Computed values

1. AgSi2P3 (Cm): DFT-PBEsol volume of the unit cell 229.2 Å³, number of formula units Z 2
2. CNTaW (No. 25): DFT-PBEsol volume of the unit cell 41.88 Å³, number of formula units Z 1, volume per atom 10.47 Å³
3. CsMgZn3As2P (Pmm2): DFT (r2SCAN) volume of the unit cell (8 atoms) 187.3 Å³, volume per atom 23.41 Å³
4. F<sub>5</sub>ILiRu (No. 2): r²SCAN+rVV10 volume of the unit cell (Z = 2) 252.6 Å³
5. wurtzite AlN (P63mc): PBE+D3(BJ) volume of the unit cell 41.89 Å³, number of formula units Z 2
6. CaP<sub>2</sub>Zn<sub>2</sub> (No. 164): hybrid DFT (HSE06) volume of the unit cell 96.50 Å³, number of formula units Z 1
7. Ba<sub>2</sub>Ge<sub>2</sub>Sr (No. 15): DFT (r2SCAN) volume of the unit cell 745.0 Å³, number of atoms in the cell 20, volume per atom 37.25 Å³
8. GeO<sub>8</sub>Si<sub>3</sub> (No. 123): MACE-MPA-0 (machine-learned potential) volume of the unit cell 99.29 Å³, number of formula units Z 1
9. MnS (manganese(II) sulfide) (No. 36): DFT-PBEsol volume of the unit cell 154.5 Å³, number of formula units Z 4
10. Ru<sub>2</sub>Si<sub>2</sub>Y (No. 139): RPBE volume of the unit cell (10 atoms) 170.5 Å³
11. AgPtSn<sub>2</sub> (No. 164): optB86b-vdW volume of the unit cell (Z = 1) 87.01 Å³
12. Zr2CrTi2Mn (Cmcm): DFT-PBEsol volume of the unit cell (Z = 4) 386.9 Å³
13. rutile-type zirconium dioxide (No. 136): WC volume of the unit cell (Z = 2) 76.54 Å³, volume per atom 12.76 Å³
14. As<sub>2</sub>HgSn (No. 115): r²SCAN+rVV10 volume of the unit cell (Z = 1) 112.3 Å³
15. rock-salt cesium chloride (No. 225): DFT (LDA) volume of the unit cell 304.3 Å³, number of atoms in the cell 8
16. H<sub>3</sub>O<sub>2</sub>P (No. 36): r²SCAN+rVV10 volume of the unit cell (Z = 4) 320.6 Å³
17. LuOs<sub>2</sub>Si<sub>2</sub> (No. 139): DFT (r2SCAN) volume of the unit cell (Z = 2) 162.8 Å³
18. CH<sub>4</sub>N<sub>2</sub>S (thiourea) (No. 14): r²SCAN+D4 volume of the unit cell 370.4 Å³, number of formula units Z 4, volume per atom 11.57 Å³
19. Sc3As2S (P-3m1): MS1 volume of the unit cell 119.2 Å³, number of formula units Z 1
20. HfN<sub>2</sub>W (No. 187): MACE-MPA-0 (machine-learned potential) volume of the unit cell (Z = 1) 43.37 Å³, volume per atom 10.84 Å³
21. HInSnSr (No. 156): DFT (LDA) volume of the unit cell 92.12 Å³, number of formula units Z 1
22. WReS2Te2 (Cm): r²SCAN+D3(BJ) volume of the unit cell (24 atoms) 517.6 Å³
23. BHf<sub>3</sub>In (No. 221): optPBE-vdW volume of the unit cell 97.92 Å³, number of atoms in the cell 5, volume per atom 19.58 Å³
24. B<sub>2</sub>O<sub>3</sub>Ti<sub>4</sub> (No. 164): DFT-PBE volume of the unit cell 85.32 Å³, number of atoms in the cell 9
25. CO<sub>2</sub> (carbon dioxide) (No. 60): rVV10 volume of the unit cell (12 atoms) 170.9 Å³
26. Ga4P3As (Amm2): DFT (r2SCAN) volume of the unit cell 333.6 Å³, number of formula units Z 2
27. BaHHgSb (No. 129): DFT-PBEsol volume of the unit cell 189.4 Å³, number of atoms in the cell 8, volume per atom 23.68 Å³
28. Al<sub>4</sub>Sc<sub>3</sub>Y (No. 229): DFT-PBEsol volume of the unit cell (16 atoms) 316.3 Å³
29. hcp magnesium metal (No. 194): r²SCAN+D3 volume of the unit cell (2 atoms) 44.02 Å³
30. IMgO<sub>6</sub>Tl (No. 149): DFT (r2SCAN) volume of the unit cell (9 atoms) 108.9 Å³
31. PtSi<sub>2</sub> (No. 58): r²SCAN+rVV10 volume of the unit cell (Z = 2) 95.14 Å³, volume per atom 15.86 Å³
32. Bi<sub>2</sub>GeSiTe<sub>6</sub> (No. 157): rev-vdW-DF2 volume of the unit cell 338.3 Å³, number of formula units Z 1